Simulation summary

Task: estimate the r²SCAN+rVV10 result for La2SnO4 in C2/c.
Answer: cell volume V (56 atoms) 1024 Å³ and volume per atom 18.28 Å³